Calculated properties

Pt2Mo-type Ni2V by PBEsol => volume of the unit cell (Z = 2) 65.93 Å³
tetragonal Ca2LaNbO6 (space group I4/m) by PBEsol => volume of the unit cell 285.3 Å³, number of formula units Z 2
trigonal Ni3Pt2Sn4 (space group P3m1) by r2SCAN-L => volume of the unit cell (Z = 1) 160.2 Å³
orthorhombic O3PbW (space group Cmmm) by PBEsol => volume of the unit cell (Z = 2) 127.1 Å³